DFT results

Task: estimate the AMSET (r²SCAN's bands fitted to HSE06's, with spin-orbit coupling) result for the strontium cadmium nitride Sr$_{2}$CdN$_{2}$ (No. 139) (temperature: 300, bands: hse06, carriers: holes, doping: 19).
Answer: polar optical phonon (POP) fraction of intrinsic hole scattering at room temperature 94 %, inverse hole lifetime due to polar phonons in the impurity-free crystal at room temperature 87.9 per ps, AMSET electrical conductivity at room temperature for a hole concentration of 10¹⁹ cm⁻³ 30 S/cm and Seebeck coefficient calculated with AMSET at room temperature and a hole concentration of 10¹⁹ cm⁻³ 364 μV/K

Task: estimate the AMSET (r²SCAN's bands fitted to HSE06's, with spin-orbit coupling) result for the zinc beryllium iodide ZnBeI$_{4}$ (No. 82) (temperature: 300, bands: hse06, carriers: holes, doping: 19).
Answer: polar optical phonon (POP) fraction of intrinsic hole scattering at room temperature 91 %, AMSET electrical conductivity at room temperature for a hole concentration of 10¹⁹ cm⁻³ 28 S/cm and Seebeck coefficient calculated with AMSET at room temperature and a hole concentration of 10¹⁹ cm⁻³ 310 μV/K

Q: What does r²SCAN give for BaHPPt (No. 198) (temperature: 300, carriers: holes, doping: 19)?
A: The polar optical phonon (POP) fraction of intrinsic hole scattering at room temperature is 93 %, the inverse hole lifetime due to polar phonons in the impurity-free crystal at room temperature is 54.7 per ps, the deformation potential constant for holes is 0.3 eV, the ion-clamped dielectric constant passed to AMSET is 15.2, the static relative permittivity supplied to AMSET is 23.2 and the effective POP energy is 17 meV.

Q: What does AMSET without the carriers' screening of phonons (r²SCAN's bands fitted to HSE06's, with spin-orbit coupling) give for the lanthanum aluminum hydride LaAlH$_{6}$ (No. 148) (temperature: 300, bands: hse06, carriers: holes, doping: 19)?
A: The polar optical phonon (POP) fraction of intrinsic hole scattering at room temperature is 80 %, the inverse hole lifetime due to polar phonons in the impurity-free crystal at room temperature is 19.0 per ps and the Seebeck coefficient calculated with AMSET at room temperature and a hole concentration of 10¹⁹ cm⁻³ is 368 μV/K.